Task: estimate the GFN1-xTB (tight binding) result for PbTi8 (space group I4/mmm, tetragonal) (remark: doubtful: it relaxed to a cell whose proportions differ from the given one's by over 8%).
Answer: unit cell volume 332.6 Å³ and number of formula units Z 2

Task: estimate the DFT (PBEsol) result for Ga2Zr2La (space group I4/mmm, tetragonal).
Answer: volume of the conventional unit cell (10 atoms) 228.3 Å³